First-principles data

| compound | space group | theory | density ρ [g/cm^3] | E_hull (compound itself excluded from the hull) [meV/atom] |
|---|---|---|---|---|
| Ca2YH7 | No. 164 | r2SCANh | 2.48 | 112 |